DFT results

When CoMo2Ni in Pmmm is calculated with PBE, the unit cell volume is 52.08 Å³ and the number of atoms in the cell is 4.

We ran HSEsol+SOC on GeOSr3 in Imma and found that its conventional cell volume (20 atoms) is 498.1 Å³ and its volume per atom is 24.91 Å³.

We ran r²SCAN on InGaO2 in C2/c and found that its cell volume is 265.1 Å³, its number of atoms in the cell is 16 and its volume per atom is 16.57 Å³.

We ran r²SCAN on CsIn(CO3)2 in C2/c and found that its cell volume is 571.2 Å³ and its number of atoms in the cell is 40.

We ran PBEsol on Na5S2Se2Y in P21 and found that its cell volume (Z = 2) is 498.2 Å³.

When K2TlI3 in Immm is calculated with SOGGA, the cell volume is 503.8 Å³, the number of formula units Z is 2 and the volume per atom is 41.98 Å³.

We ran SevenNet-l3i5+D3(BJ) (machine-learned potential) on C16H8S3 in P212121 and found that its volume of the unit cell (Z = 4) is 1142 Å³ and its volume per atom is 10.57 Å³.

When Nd2Co3Ga9 in Cmcm is calculated with PBE, the cell volume V is 924.0 Å³ and the number of formula units Z is 4.

When Cs2AcLaSe4 in P2/m is calculated with PBEsol, the unit cell volume (8 atoms) is 289.1 Å³.

We ran r²SCAN+rVV10 on B20 rhodium monosilicide in P213 and found that its unit cell volume (Z = 4) is 102.0 Å³.

We ran r²SCAN+D3(BJ)-ATM on Ag2Mg3Rh in P-3m1 and found that its unit cell volume (Z = 2) is 197.9 Å³.

When Cu2S2SiTe in Imm2 is calculated with PBEsol, the cell volume V (Z = 2) is 235.3 Å³ and the volume per atom is 19.61 Å³.

We ran MACE-MPA-0 (machine-learned potential) on AgNb2 in C2/m and found that its cell volume (6 atoms) is 108.2 Å³.

When Ga2La5Rh3 in I213 is calculated with r²SCAN, the unit cell volume (40 atoms) is 992.0 Å³ and the volume per atom is 24.80 Å³.

When CuSn3Zr5 in P63/mcm is calculated with r²SCAN, the cell volume V is 380.7 Å³, the number of formula units Z is 2 and the volume per atom is 21.15 Å³.

We ran r²SCAN+rVV10 on Cs2Hg2MgTe4 in C2/m and found that its unit cell volume is 646.4 Å³ and its number of atoms in the cell is 18.

When Li5CSe2 in Immm is calculated with r²SCAN, the conventional cell volume (Z = 4) is 535.4 Å³.

When Te2Se in R3m is calculated with LDA, the unit cell volume (hexagonal axes) is 264.0 Å³ and the number of formula units Z is 3.

We ran HSE06 on AlAsGaN in Pmn21 and found that its cell volume (8 atoms) is 128.8 Å³.

We ran MACE-MPA-0 (machine-learned potential) on Hf2NbV5S12 in P1 and found that its volume of the unit cell (Z = 1) is 393.3 Å³.

We ran PBEsol on Ag2Cs3KSb2 in Pm and found that its cell volume is 308.2 Å³ and its number of formula units Z is 1.

When BaCd2K2Te4 in C2/m is calculated with r²SCAN+rVV10, the unit cell volume is 675.5 Å³, the number of atoms in the cell is 18 and the volume per atom is 37.53 Å³.

When C3Ga2N6 in R-3c is calculated with r²SCAN, the unit cell volume (hexagonal axes) is 751.7 Å³ and the number of formula units Z is 6.

When CoNi8 in I4/mmm is calculated with r²SCAN+rVV10, the unit cell volume is 187.4 Å³ and the number of formula units Z is 2.